Simulation summary

According to HSE06, cubic CsVF₃ has a unit-cell volume of 78.95 Å³ and a number of atoms in the cell of 5.
At the PET-OMAD-S (machine-learned potential) level, Ta2S3 in P21/m shows a unit-cell volume of 171.1 Å³, a number of atoms in the cell of 10 and a volume per atom of 17.11 Å³.
At the r2SCAN+rVV10 level, CuTeSeI in P2₁/c, No. 14 shows a unit-cell volume (16 atoms) of 467.0 Å³.
At the r2SCAN+rVV10 level, ScC₂O₄Cl₃ in C2/m, No. 12 shows a unit-cell volume of 769.6 Å³ and a number of atoms in the cell of 40.
At the r²SCAN level, KMgBi in Pnma, No. 62 shows a unit-cell volume of 383.2 Å³ and a number of formula units Z of 4.
According to PBEsol, CSi₇ in P3m1, No. 156 has a unit-cell volume (8 atoms) of 140.5 Å³ and a volume per atom of 17.56 Å³.
At the PET-OMAD-S (machine-learned potential) level, HfTiSi₄N₈ in Pm, No. 6 shows a unit-cell volume of 165.4 Å³ and a number of formula units Z of 1.
According to PBEsol, RbCuBr₃ in Pbcn, No. 60 (remark: not the ground state) has a unit-cell volume (Z = 4) of 570.8 Å³ and a volume per atom of 28.54 Å³.
At the r²SCAN level, CdSc₂S₄ in Fd3̄m, No. 227 shows a unit-cell volume of 1250 Å³, a number of atoms in the cell of 56 and a volume per atom of 22.33 Å³.
At the r²SCAN level, CaMnF₆ in R3̄, No. 148 shows a unit-cell volume (hexagonal axes, Z = 3) of 326.7 Å³.
At the PET-MAD-S 1.6 (machine-learned potential) level, LaRu₂Ge in Cmcm, No. 63 shows a unit-cell volume of 317.1 Å³, a number of formula units Z of 4 and a volume per atom of 19.82 Å³.
At the r²SCAN level, RbVO3 in Pbcm shows a unit-cell volume of 344.2 Å³ and a number of formula units Z of 4.
According to r²SCAN, PtGe₂ (platinum digermanide) in Pnnm, No. 58 has a unit-cell volume of 106.4 Å³ and a number of atoms in the cell of 6.
According to r²SCAN, Sc2Se3 in R-3c has a unit-cell volume (hexagonal axes) of 728.4 Å³ and a number of formula units Z of 6.
At the MACE-MPA-0 (machine-learned potential) level, Ti₉Mn₃CN₂ in P3̄m1, No. 164 shows a unit-cell volume (15 atoms) of 207.3 Å³.
According to SCAN, TaNbGe in P3m1, No. 156 has a unit-cell volume of 53.54 Å³ and a number of formula units Z of 1.
According to WC, KLiHgTe₂ in I4̄m2, No. 119 has a unit-cell volume (10 atoms) of 302.4 Å³.
According to r²SCAN, ScInIrO6 in P321 has a unit-cell volume (27 atoms) of 322.9 Å³.
At the PBEsol0+SOC level, MgHgSn2As3P in P1 shows a unit-cell volume of 210.7 Å³ and a number of formula units Z of 1.
At the PET-OMat-S (machine-learned potential) level, RhNi₃Zn₄ in P4/mmm, No. 123 shows a unit-cell volume (8 atoms) of 99.99 Å³.
According to optB88-vdW, Ba2IrO4 in I4/mmm has a unit-cell volume (14 atoms) of 222.2 Å³.
At the PET-OMAD-S (machine-learned potential) level, TaNb₅C₂N₄ in C2/m, No. 12 shows a unit-cell volume of 257.2 Å³, a number of formula units Z of 2 and a volume per atom of 10.72 Å³.
At the PBE+D3 level, Zn₆TeS₂Se₃ in C2, No. 5 shows a unit-cell volume of 542.3 Å³ and a number of formula units Z of 2.
According to r²SCAN, K₂Cu₂TiTe₄ in P4₂/mcm, No. 132 has a unit-cell volume of 534.4 Å³ and a number of atoms in the cell of 18.